r2SCAN+rVV10 gives ZnMoTeO6 [P21212] an exfoliation energy of 33.1 meV/Å², an exfoliation energy of 48 meV/atom and a layer ionisation energy of 8.14 eV. r2SCAN+U gives RbBaCrO₄ [Pnma] an electron density of states mass of 3.7 m_e, an effective density of conduction states at 300 K of 1.8e+20 per cm³, a distance to the next conduction band of its spin of 0.00 eV, a distance to the conduction bottom of the other spin of 0.85 eV, a hole mass of 4.0 m_e and a hole density of states mass of 2.6 m_e. r²SCAN predicts that Mg₆Ga₈Al [R-3] has a formation energy of -0.01 eV/atom. r2SCAN+rVV10 with HSE06 band edges predicts that F-43m GaAs(110) on P-42m AgIn5Se8(001) has a valence offset (film less substrate) of 0.30 eV and a conduction offset (film less substrate) of 0.42 eV. r²SCAN gives Hf₂ZrN₂ [R-3m] a bulk modulus of 216 GPa. LDA predicts that C₁₈H₈N₄O₂ [C2/m] (at 1 GPa) has a computed smallest direct gap of 1.105 eV. HSE12 gives the (10-10) face of CoSnF₆ [R-3] (t_film = 4.5 Å) a surface ionization energy of 8.35 eV. HSE06 gives Ba₂Ca₂P₂O [I4/mmm] an electronic permittivity of 6.64, a refractive index of 2.58, a birefringence of 0.195, a reflectance below the gap of 0.194 and an electronic polarisability of 27.7 Å³ per formula unit. r2SCAN+rVV10 gives Ca₄SbBr₅ [C2/m] a mean Bader basin volume (Ca) of 14.5 Å³, a mean Bader basin volume (Sb) of 48.2 Å³ and a mean Bader basin volume (Br) of 42.7 Å³. r²SCAN gives LaPdSn₄ [Cmcm] a mean Bader basin volume (La) of 24.2 Å³, a mean Bader basin volume (Pd) of 21.4 Å³ and a mean Bader basin volume (Sn) of 27.3 Å³. r2SCAN+rVV10 gives amorphous Bi61Nb39 oxide (remark: a learned potential made the glass) a density of 6.740 g/cm³, a Young's modulus of 50.502 GPa, a mean coordination of the cations of 5.485, a mean bond length of 2.171 Å and a formation energy of -2.061 eV/atom. r2SCAN+rVV10 predicts that Cs₂BeTiS₄ [Fddd] has an energy above hull of 7 meV/atom, a cohesive energy of 4.38 eV/atom and a density of 3.22 g/cm³. r²SCAN predicts that TcNi₆Ga [P4/mmm] has a bulk modulus of 224 GPa. r²SCAN predicts that LaRh₂Bi₂ [P2₁/m] has an interband ε2 (0.5 eV) of 69, an interband ε2 (0.75 eV) of 43, an interband ε2 (1 eV) of 33, an interband ε2 (1.25 eV) of 23, an interband ε2 (1.5 eV) of 16 and an interband ε2 (2 eV) of 14. r²SCAN gives Rh(Se2O5)(SeO4) [Cc] an elastic constant (C46) of 5.0 GPa. LDA gives Ca₂Al₃Ga₅ [Pm] a density of states within about 0.2 eV of the Fermi level of 0.210 states/eV per atom. r²SCAN predicts that Mg on Hf's site next to Nb on Hf's site in monoclinic HfO2 [P21/c] has a transition level above valence band (-1/-2) of 3.65 eV and a transition level above valence band (-2/-3) of 4.24 eV. r2SCAN + spin-orbit coupling predicts that 3R-ZrCl2 [R3m] (remark: The undoped crystal's own electrons and holes change the coefficient by 10 μV/K or more up to 10¹⁸ per cm³ at 900 K, and the second set's often at heavier doping and lower temperature too. Those values hang on the gap, and on giving electrons and holes the same relaxation time. r2SCAN usually makes a gap too narrow. HSE06 gives these bands a gap of 1.36 eV) has a undoped conductivity over relaxation time (600 K) of 0.0012 ×10¹⁸ per Ω m s and a undoped conductivity over relaxation time (900 K) of 0.050 ×10¹⁸ per Ω m s. r²SCAN gives Y₄GeTeS₂ [P2/m] an interband ε2 (0.5 eV) of 13, an interband ε2 (0.75 eV) of 5.8, an interband ε2 (1 eV) of 8.8, an interband ε2 (1.25 eV) of 8.7, an interband ε2 (1.5 eV) of 7.1 and an interband ε2 (2 eV) of 7.9. r²SCAN predicts that Co₆AgP₄ [P-6m2] has a resistivity times mean free path along worst axis of 48.3 ×10⁻¹⁶ Ω m². r²SCAN predicts that V₆MnGe [Pm-3] has a nearest neighbours (V–V) of 2.30 Å, a nearest neighbours (V–Mn) of 2.62 Å and a nearest neighbours (V–Ge) of 2.65 Å. r2SCAN+U gives NiPtRhO₆ [P-31c] a field gradient Vzz (Ni) of 0.11 ×10²¹ V/m², a field gradient's asymmetry (Ni) of 0.00, a quadrupole coupling size (Ni) of 0.413 MHz, a highest NQR line (Ni) of 0.207 MHz, a field gradient Vzz (Rh) of 3.63 ×10²¹ V/m² and a field gradient's asymmetry (Rh) of 0.00. r²SCAN gives TiPd₄Pt [C2/m] a mean Bader basin volume (Ti) of 9.5 Å³, a mean Bader basin volume (Pd) of 15.6 Å³ and a mean Bader basin volume (Pt) of 17.6 Å³. r2SCAN+rVV10 predicts that C₇H₅N₃O₆ [P-1] has a nearest neighbours (C–H) of 1.08 Å, a nearest neighbours (O–N) of 1.22 Å and a nearest neighbours (C–C) of 1.38 Å.